First-principles data

When Mg4Te3Se [Cm] is calculated with PBEsol, the average nearest-neighbor distance around Te (CN = 4) is 2.775 angstrom and the average nearest-neighbor distance around Se (CN = 4) is 2.619 angstrom.